compound, symmetry, theory, remark, net moment [μB/formula unit]
CoPd₂Ni, #8, DFT-PBE, another spin order may be lower, 3.27
NaDyF4, P3, DFT (r2SCAN), 4f moments left out, 0.00